According to GGA-PBEsol, L12 Pt3Ti has a cell volume V (4 atoms) of 59.24 Å³.
At the r2SCAN+rVV10 level, C20H14Te2 [C2/c] shows a cell volume V (144 atoms) of 1580 Å³.
According to r²SCAN, Ga4Ni5Sr2 [Fmmm, orthorhombic] has a cell volume V (44 atoms) of 750.2 Å³ and a volume per atom of 17.05 Å³.
At the HSE06 level, F7InLu2 [Cmm2, orthorhombic] shows a cell volume V (20 atoms) of 340.0 Å³ and a volume per atom of 17.00 Å³.
At the GGA-PBEsol level, AlAsGa2Li2 [P3m1, trigonal] shows a cell volume V of 107.5 Å³ and a number of atoms in the cell of 6.
According to PET-MAD-S 1.6 (machine-learned potential), HgPb2SnTe4 [P2/m, monoclinic] has a cell volume V (8 atoms) of 262.4 Å³ and a volume per atom of 32.80 Å³.
According to HSE03, C4Mo3Nb5 [Cm, monoclinic] has a cell volume V (24 atoms) of 318.4 Å³.
According to GFN1-xTB (tight binding), AlGa3P4 [Cm, monoclinic] has a cell volume V of 355.2 Å³ and a number of formula units Z of 2.
According to AM05, Ni has a cell volume V of 41.22 Å³ and a number of atoms in the cell of 4.
At the HSE06+D3(BJ) level, GePdSe4 [P2/m, monoclinic] shows a cell volume V of 125.9 Å³ and a number of formula units Z of 1.
According to PET-MAD-S 1.6 (machine-learned potential), Cl6Cu2Ra [Immm, orthorhombic] has a cell volume V of 445.3 Å³ and a number of formula units Z of 2.
At the r2SCAN+rVV10 level, Cl15La2Tl3 [R32, rhombohedral] shows a cell volume V (hexagonal axes, Z = 3) of 3244 Å³.
At the r2SCAN+rVV10 level, TlCuPtCl6 [P312] shows a cell volume V (9 atoms) of 236.2 Å³.
According to GGA-PBEsol, Mg2ZnO3 [I4/mmm] has a cell volume V (12 atoms) of 113.8 Å³.
According to GGA-PBE, CrCsLiO4 [F-43m, cubic] has a cell volume V (Z = 4) of 557.0 Å³.
At the r²SCAN level, RhF2 [P21/c] shows a cell volume V of 78.78 Å³, a number of atoms in the cell of 6 and a volume per atom of 13.13 Å³.